Calculated properties

We ran r²SCAN+rVV10 on P-6m2 NbN(10-10) on P-4m2 InGaAs2(001) [zincblende (100)] and found that its shortest interatomic distance across the interface is 1.97 Å and its dipole-induced potential shift at the interface is 0.53 eV.

We ran r2SCAN meta-GGA on tetragonal Y5ScMg4 in P4/mmm, tetragonal and found that its bulk resistivity times mean free path along the axis where the product is largest is 117 ×10⁻¹⁶ Ω m².

When triclinic RbH2I3O9 in P1, triclinic is calculated with r2SCAN meta-GGA, the calculated min. direct gap (incl. SOC) is 3.89 eV.

We ran r2SCAN meta-GGA on orthorhombic NdNi12B6 in Cmc2_1, orthorhombic and found that its cell volume per atom is 10.1 A^3/atom.

We ran r2SCAN meta-GGA on amorphous In53Sn38Ge9 oxide (remark: a learned potential made the glass) and found that its static k value is 14.242.

We ran HSE06 hybrid DFT on orthorhombic In2SnS4 in Pnma, orthorhombic and found that its calculated Eg (direct) is 1.34 eV, its calculated Eg (with SOC) is 1.34 eV and its calculated min. direct gap (incl. SOC) is 1.34 eV.

We ran r2SCAN meta-GGA on moganite (SiO2) in C2/c and found that its ρ is 2.63 g/cm^3, its E_compound − E_competing phases is -388 meV per atom and its E_coh is 6.47 eV atom⁻¹. Experiment gives SiO2 (low-tridymite) a density of 2.26 g/cm³ (298 K). Experiment gives SiO2 (phase not stated) a cohesive energy of 1864.9 kJ/mol (standard enthalpy of atomization).

We ran r²SCAN+rVV10 on monoclinic Cs3ThBr7 in Cm, monoclinic and found that its mean atoms-in-molecules (AIM) basin volume for Cs is 39.4 Å3, its mean atoms-in-molecules (AIM) basin volume for Th is 21.1 Å3 and its mean atoms-in-molecules (AIM) basin volume for Br is 41.7 Å3.

When tetragonal NaCmMo2O8 in I-4, tetragonal is calculated with r²SCAN shifted to the HSE06 gap, the photon energy at which the direct absorption coefficient reaches 1 μm⁻¹ is 4.87 eV, the calculated energy difference ΔE (absorption onset minus band gap) is 0.21 eV, the photon energy at which the direct absorption coefficient reaches 10 μm⁻¹ is 5.06 eV, the direct-transition absorption coefficient α(589 nm) is 0.00 per μm and the photovoltaic efficiency limit of a 0.5 μm film from direct optical transitions is 0.0 %.

We ran r2SCAN meta-GGA on Gd4O4(BO3)Cl in P21/c and found that its conduction-band density-of-states effective mass is 11 m₀, its effective density of states at the conduction band edge at 300 K is 9.2e+20 cm⁻³, its spacing of the two lowest conduction bands in the spin channel of the CBM is 0.00 eV, its mh* is 6.2 m₀, its hole DOS effective mass is 7.5 m₀ and its effective density of states in the valence band at 300 K is 5.1e+20 cm⁻³.

We ran HSE06 hybrid DFT on the (0 1 0) face of β-Mn2V2O7 in C2/m, monoclinic (top layer Mn, then 2 O, from the bulk band edges) and found that its surface electron affinity is 4.08 eV. Experimentally, Mn2V2O7 (phase not stated) has a surface electron affinity of 3.9 eV (intrinsically n-doped film, UPS and optical gap).

When orthorhombic Rb2Pa2S5 in Cmce, orthorhombic is calculated with r²SCAN+rVV10, the average Rb Bader charge is 0.81 e, the average Pa Bader charge is 2.16 e and the average S Bader charge is -1.19 e.

We ran vdW-DF2 on SnGeSe4 in C2 (-3% uniaxial strain along [100]) and found that its cell volume per atom is 32.1 A^3/atom.

When YNiCu4 in P-6m2 is calculated with r2SCAN meta-GGA, the E_f is -0.22 eV atom⁻¹.

When a film of Si(100) on InAs(100) is calculated with r²SCAN+rVV10, the shortest interatomic distance across the interface is 2.33 Å.

We ran DFT (PBEsol) on tetragonal BaBe2PAs in I4mm, tetragonal and found that its lowest Γ-point phonon frequency excluding acoustic modes (imaginary reported as negative) is 90.04 cm⁻¹.